[r²SCAN] In3AlP2N2 [No. 46]: configurational energy (Amm2 ordering taken as zero) = -42.76 meV atom⁻¹